The Si_Ga-V_As associate in GaAs was studied in HSE (remark: Si_Ga–v_As can rearrange into a lower defect; shallow levels aren't counted), where its highest stable charge equals 2 e.
Within HSE, W on Hf's site in HfZrO4 in Pc (an ordered alloy) (remark: shallow levels aren't counted) is found to have a highest stable charge of 2 e.
The C_O-Mg_Hf associate in m-HfO₂ was studied in HSE (remark: the host may rearrange around C_O–Mg_Hf(+4); C_O–Mg_Hf(+4) may not be converged; shallow levels aren't counted), where its highest stable charge equals 4 e.
Within HSE, La on Zr's site next to interstitial F in monoclinic ZrO2 in P21/c (remark: La_Zr–F_i(+1) can rearrange into a lower defect; the host may rearrange around La_Zr–F_i(+1); a lower state of La_Zr–F_i(+1) may be missing; shallow levels aren't counted) is found to have a highest stable charge of 1 e.